First-principles data

r²SCAN predicts that FeCoP [P-62m] has a unit cell volume (9 atoms) of 96.21 Å³.
PBEsol gives MoWB₈ [P-1] a unit cell volume of 84.32 Å³, a number of formula units Z of 1 and a volume per atom of 8.432 Å³.
r²SCAN gives Ca₄SSe₂Te [P-4m2] a unit cell volume of 266.1 Å³ and a number of formula units Z of 1.
PET-OMat-S (machine-learned potential) predicts that zinc blende FeN has a volume of the conventional unit cell of 75.43 Å³ and a number of atoms in the cell of 8.